DFT (r2SCAN) gives BiCo4In4Sb3 (No. 215) (+2% uniaxial strain along [110]) a density of 8.815 g/cc, an average nearest-neighbor distance ⟨d_NN⟩ of 2.652 Å, a smallest first-neighbour distance of bismuth of 2.734 Å, a distance from bismuth to the furthest atom in its first coordination sphere of 3.113 Å and an average lateral strain of -0.628 %.